At the PBEsol+DMFT level, tetragonal Zr3Fe2Co (P4/mmm) shows an electronic heat capacity coefficient γ of 19.854 mJ/(mol K²).